Simulation summary

DFT (r2SCAN) predicts that Ga₂Zn₉Sc₃ in Immm has a hyperbolic bandwidth of 0.00 eV and a mean imaginary dielectric constant ε₂ due to interband transitions at wavelengths of 800 to 2500 nm of 44.

DFT (r2SCAN) gives La3CoSn7 in Amm2 a CIE 1976 lightness of 80, an a* (CIELAB colour) of 2, a color parameter b* of 2 and a metric chroma C*_ab of 2.

r2SCAN+rVV10 predicts that C₄H₄Br₂CuN₈O₆ in P2₁/c has an energy above the ground-state hull of 840 meV/atom, an E_coh per atom of 3.95 eV/atom and a ρ_calc of 2.80 g/cm^3.

r2SCAN+rVV10 predicts that orthorhombic Al₄CO₄(110) with a tetragonal Nb₃Si₂(110) overlayer has a minimum atom–atom distance between film and substrate of 1.72 Å and a dipole potential step across the interface of 0.17 eV.

DFT (r2SCAN) gives a dilute Y solute in Nb5Ge3 in I4/mcm (remark: it replaces Nb; with a chemical potential of -0.75 eV for the replaced atom) an enthalpy of solution from the pure element of -0.29 eV.

a search for hops corrected in HSE06 (with a learned potential, which alone relaxed some or all structures) predicts that calcium metavanadate (CaV₂O₆) in C2/m (remark: here with no correction for the supercell's size) has a HSE06 diffusion barrier for interstitial copper along the most favourable path of 0.337 eV.

hybrid DFT (HSE06) predicts that MnBa₂Se₂F₂ in P4̄m2 has a high-frequency dielectric constant ε_∞ of 4.24, an optical refractive index of 2.06, a birefringence magnitude of 0.184, a sub-gap reflectivity R of 0.120 and an electronic polarizability of 20.9 Å³ per formula unit.

hybrid DFT (HSE06) predicts that TaK₅O₅ in C2/c has a theoretical E_g of 4.13 eV.

DFT (r2SCAN) gives Sr₃B₆O₁₁F₂ in P2₁ a max. EO coefficient r_ij of 1.29 pm/V, a maximum n³r of 5.67 pm/V and a max. EO figure of merit n³r/ε_r (ε_r parallel to the field) of 0.78 pm/V.

r2SCAN+rVV10 gives PtPd₂Te₆ in C2/m a D(E_F) with spin-orbit interaction of 0.42 per eV per atom.

HSE06 + SOC predicts that electron carriers in bismuth telluroiodide (BiTeI) in P3m1 has a S (300 K, doping 1e+18 cm⁻³) of -345 μV K⁻¹, a S (300 K, doping 1e+19 cm⁻³) of -152 μV K⁻¹ and a S (300 K, doping 1e+20 cm⁻³) of -50 μV K⁻¹.

r2SCAN+U+rVV10 gives Re₂VO₉ in Cmc2₁ a maximum integrated spin magnetization within an atomic sphere of 0.67 μB and a stabilization energy of the best altermagnetic state over the best competing magnetic state of -6.3 meV per magnetic atom.